Calculated properties

At the r2SCAN meta-GGA level, LaPdHg (P$\bar{6}$2m) shows a superconducting energy gap of 0.14 meV, a London penetration length of 71 nm, a coherence length ξ of 400 nm, a renormalized Sommerfeld coefficient γ$_0$(1 + λ$_{ep}$) of 7.7 mJ/(K² mol of formula units), a spin-summed Fermi-level DOS of 0.71 per eV per atom and a plasma energy ħω_p of 3.5 eV. At the r2SCAN meta-GGA level, Sc8As4S3 (C2/m) (remark: metallic, and in good metals electrons carry most of the heat) shows a Wiedemann–Franz estimate of κ$_e$ at T = 300 K of 16 W/(m K), a Pugh's ductility index (B/G) of 1.50, a P-wave velocity V$_P$ of 6.33 km s⁻¹, a transverse sound velocity of 3.76 km s⁻¹, a Debye sound velocity v$_D$ of 4.17 km s⁻¹, a Debye characteristic temperature of 456 K and a κ$_{min}$ of 1.0 W/(m K). According to r2SCAN meta-GGA, TaNb$_4$Ir$_5$ (P4/mmm) has a free-carrier plasma energy without interband screening of 7.44 eV, a smallest principal value of unscreened ħω_p of 6.98 eV, a lowest bulk plasmon energy of 13.40 eV, a solar absorptance at zero transmittance of 36 %, a visible light transmission (VLT) through a 10 nm film of 14 % and a width of the photon-energy range with hyperbolic dispersion of 0.00 eV. According to rev-vdW-DF2, HfTiS$_3$Se (Pm) (+0.5% biaxial strain in the (100) plane) has a strain energy per atom of 0.374 meV atom⁻¹ and an average in-plane normal stress (+ tensile, − compressive) of 0.761 GPa. According to r2SCAN + spin-orbit coupling, Na$_2$Mg$_2$FeH$_8$ (Pbam) has a spin-splitting energy ΔE (VB) of 0.00 meV, a coefficient α of the SOC-induced valence-band spin splitting of 0.00 eV Å, a SOC-induced conduction-band spin splitting of 0.00 meV and a conduction band spin splitting parameter α$_c$ of 0.00 eV Å. According to HSE06 + spin-orbit coupling, conduction-band electrons in Cu$_2$GeSe$_3$ (copper germanium selenide) (Cc) has a thermopower at 600 K for a doping level of 1e+18 cm⁻³ of -278 uV/K, a thermopower at 600 K for a doping level of 1e+19 cm⁻³ of -146 uV/K and a thermopower at 600 K for a doping level of 1e+20 cm⁻³ of -116 uV/K. According to r2SCAN with HSE06 band edges, a Co interstitial in monoclinic zirconium(IV) oxide (P2$_1$/c) has a zero-phonon line (ZPL) for hole capture at q = +1 of 3.06 eV, a lattice relaxation energy for hole capture by the +1 charge state of 1.10 eV, a mean phonon energy E$_{ph}$ for capture of a hole by the +1 charge state of 63 meV, a lower bound on the electron–phonon coupling strength (Huang–Rhys S) for hole capture at defect charge +1 of 17.6, a ΔE$_b$ (classical, nonradiative hole capture, q = +1) of 0.87 eV and a peak photon energy emitted if hole capture by the +1 charge state is radiative of 1.96 eV. According to r2SCAN+U, K$_2$CuPdF$_6$ (I4/mmm) has a ⟨V$_{Bader}$⟩(K) of 18.8 Å3, a ⟨V$_{Bader}$⟩(Cu) of 8.6 Å3, a ⟨V$_{Bader}$⟩(Pd) of 13.9 Å3 and a ⟨V$_{Bader}$⟩(F) of 13.9 Å3. According to r2SCAN+rVV10, Sn$_6$P$_2$TeSe$_3$ (C2/m) has a volume per atom of 25.5 A^3/atom. According to r2SCAN+rVV10, a-Te$_{0.64}$Ge$_{0.21}$In$_{0.15}$ (remark: a learned potential made the glass; this method failed its lab check; its conductivities tend to be low) has a κ$_{AF}$ at 600 K of 0.139 W/(m K). At the HSE06 hybrid DFT level, Pb2CuO2H2Cl3 (I41/acd, tetragonal) shows a calculated energy band gap of 3.25 eV. According to r2SCAN+rVV10, Sn3GeBr8 (R-3m) has an in-plane (ab) hole effective mass of 2.0 m_0 and a m$_h$* along c of 1.4 m_0. At the r2SCAN+rVV10 with HSE06 band edges level, interstitial H in K2AuP (Cmcm) (in the growth that favours it most) (remark: further charges may be stable) shows a formation energy ΔE$_f$ with the Fermi level at the center of the bandgap of 0.98 eV. According to r2SCAN+rVV10, RaHoAgS$_3$ (C2/m) (remark: 4f levels left out) has an E above hull of 19 meV atom⁻¹, a density ρ of 6.58 g cm⁻³ and a formation energy E$_f$ calculated with spin–orbit coupling (SOC) of -1.842 eV per atom. According to r2SCAN+rVV10, CdZnSnBiSbTe (P3m1) has a total magnetic moment per atom of 0.00 μ_B/atom. According to rMS-RPBEl, the (010) surface of SrAuSbSe$_3$ (P2$_1$/m) (8.0 Å film) has a calculated energy band gap of 1.01 eV.